DFT results

Compound  Symmetry  Case  Theory  Calculated E_gap [eV]
TiVNb6  No. 123  fixed TiVMo6 cell  HSE06  0.00
Tl2MnF5·H2O  Cmcm  -  r2SCAN+U+rVV10  2.08